Computed values

r²SCAN+rVV10 predicts that Na2LiTaS4 in P-42m has a cohesive energy with spin-orbit coupling of 4.25 eV/atom.